Mg6Cu7 (space group R-3m)
functional: r2SCAN
cell volume V (hexagonal axes, Z = 3): 589.3 Å³

Pb3Nb2O8 (space group R-3m, No. 166)
functional: r2SCAN+rVV10
volume of the unit cell (hexagonal axes, 39 atoms): 620.3 Å³

Y2Sc2BiTe3 (space group Cmmm)
functional: PET-MAD-S 1.6 (machine-learned potential)
cell volume: 448.1 Å³
number of formula units Z: 2
volume per atom: 28.01 Å³

Co2PtPd (space group Pmmm, No. 47)
functional: PBEsol
unit cell volume (4 atoms): 51.19 Å³

nickel hydride (space group Fm-3m, No. 225)
functional: AM05
cell volume V: 49.22 Å³
number of formula units Z: 4

AgIn2S3I (space group Cm, No. 8)
functional: PBEsol
unit-cell volume: 381.0 Å³
number of formula units Z: 2

Ca3Ni4V(SO4)8 (space group C2/m, No. 12)
functional: r2SCAN+U
unit-cell volume: 1140 Å³
number of formula units Z: 2

Zn2Ge (space group Fm-3m)
functional: PET-MAD-S 1.6 (machine-learned potential)
unit cell volume: 213.2 Å³
number of atoms in the cell: 12

Ba2SrNb2O8 (space group R-3m, No. 166)
functional: r2SCAN
unit cell volume (hexagonal axes): 662.6 Å³
number of formula units Z: 3
volume per atom: 16.99 Å³

Ti4Ir2Si3Ge (space group Amm2, No. 38)
functional: HSEsol
unit-cell volume: 287.5 Å³
number of formula units Z: 2

Ni3(O2)4 (space group R-3, No. 148)
functional: r2SCAN+U
unit cell volume (hexagonal axes, Z = 3): 310.2 Å³
volume per atom: 9.400 Å³

CrTcF6 (space group P4/m, No. 83)
functional: r2SCAN+U
unit cell volume (8 atoms): 112.2 Å³